First-principles data

| Crystal | Space group | Theory | Remark | Result |
|---|---|---|---|---|
| Au2GaSn2Sb | P-4m2, #115 | DFT (PBEsol) | - | unit-cell volume 141.8 Å³; number of formula units Z 1 |
| W2MoSi6 | C2/m | DFT (PBE) | - | unit cell volume 245.5 Å³; number of atoms in the cell 18; volume per atom 13.64 Å³ |
| BiGaO3 | Cm, #8 | SevenNet-0 (machine-learned potential) | - | unit cell volume 137.4 Å³; number of formula units Z 2; volume per atom 13.74 Å³ |
| Ba2CuAl2 | R-3m, #166 | OFR2 | - | volume of the conventional unit cell (hexagonal axes) 479.5 Å³; number of atoms in the cell 15 |
| Ti2InSi | P4/mmm, #123 | rVV10 | - | volume of the unit cell (4 atoms) 68.01 Å³; volume per atom 17.00 Å³ |
| InGaBSb3 | Imm2, #44 | PET-MAD-S 1.6 (machine-learned potential) | - | unit cell volume (Z = 2) 320.0 Å³; volume per atom 26.67 Å³ |
| NaLaSn2O6 | R3 | WC | - | unit cell volume (hexagonal axes) 396.5 Å³; number of formula units Z 3; volume per atom 13.22 Å³ |
| TiCrB | C2/m, #12 | r2SCAN meta-GGA | - | unit cell volume (Z = 4) 130.7 Å³; volume per atom 10.89 Å³ |
| PtCo2Si6 | Immm, #71 | PET-OMat-S (machine-learned potential) | - | unit cell volume 249.9 Å³; number of formula units Z 2 |
| MgCdSe2 | Pna2_1, #33 | r2SCAN meta-GGA | - | unit-cell volume 439.0 Å³; number of formula units Z 4; volume per atom 27.44 Å³ |
| BaSrMn2O6 | P4/mmm, #123 | MACE-MPA-0 (machine-learned potential) | not the ground state | cell volume V 123.6 Å³; number of formula units Z 1 |
| Rb2CuAgZn2S4 | C2/m | HSE06 hybrid DFT | - | cell volume (Z = 2) 498.8 Å³ |
| NaLiGa2Cl8 | I-4m2 | r2SCAN+rVV10 | - | unit-cell volume 607.2 Å³; number of formula units Z 2 |
| C11H14N2O4S | P2_1, #4 | r2SCAN+rVV10 | - | unit cell volume (64 atoms) 596.5 Å³ |
| LaGaTe2 | R-3m, #166 | r2SCAN+rVV10 | - | unit cell volume (hexagonal axes, 12 atoms) 406.7 Å³; volume per atom 33.89 Å³ |
| BaCaY4O8 | F-43m, #216 | HSE06 hybrid DFT | - | cell volume V (56 atoms) 931.6 Å³ |
| GaGeNbO6 | I-4, #82 | r2SCAN meta-GGA | - | unit cell volume 743.8 Å³; number of formula units Z 8 |
| ThRhP | F-43m, #216 | DFT (PBEsol) | - | volume of the conventional unit cell (12 atoms) 255.4 Å³; volume per atom 21.29 Å³ |
| Cu8Ge | I4/mmm, #139 | r2SCAN meta-GGA | - | cell volume V (Z = 2) 213.6 Å³ |
| Mg2YAg | Imm2, #44 | OFR2 | - | volume of the unit cell 172.7 Å³; number of atoms in the cell 8; volume per atom 21.58 Å³ |
| MgIn2GeN4 | I-4, #82 | PET-MAD-S 1.6 (machine-learned potential) | - | volume of the unit cell (16 atoms) 217.3 Å³; volume per atom 13.58 Å³ |
| Cr2SnSe5 | P-6m2, #187 | r2SCAN+rVV10 | - | cell volume V (Z = 1) 178.0 Å³ |
| W2MoCrN4 | P-6m2, #187 | SevenNet-0 (machine-learned potential) | - | cell volume V 80.68 Å³; number of atoms in the cell 8 |
| HgPt5Pd2 | I4/mmm, #139 | DFT (PBEsol) | - | unit cell volume (16 atoms) 246.4 Å³ |
| Ag7Sn | Fm-3m | r2SCAN+rVV10 | - | unit cell volume (32 atoms) 563.5 Å³ |
| Ni12Cu2Si7 | P-6, #174 | r2SCAN meta-GGA | - | unit cell volume 229.7 Å³; number of formula units Z 1; volume per atom 10.94 Å³ |
| Ba3Sr2N2S2 | Cm | DFT (PBEsol) | - | unit-cell volume 490.6 Å³; number of formula units Z 2; volume per atom 27.25 Å³ |
| TlYMgBr6 | P-31c, #163 | r2SCAN+rVV10 | - | cell volume (18 atoms) 605.9 Å³ |
| Ba2SrAl2As4 | C2/m, #12 | PET-OMAD-S (machine-learned potential) | - | unit cell volume 493.1 Å³; number of atoms in the cell 18; volume per atom 27.39 Å³ |
| TlGa8Al7As16 | I-42m, #121 | HSE06 hybrid DFT | - | unit-cell volume 1492 Å³; number of atoms in the cell 64 |
| β-magnesium molybdate | C2/m, #12 | RPBE | - | unit cell volume 694.6 Å³; number of formula units Z 8 |
| ScCu4Al8 | I4/mmm, #139 | r2SCAN meta-GGA | - | cell volume V 378.8 Å³; number of formula units Z 2; volume per atom 14.57 Å³ |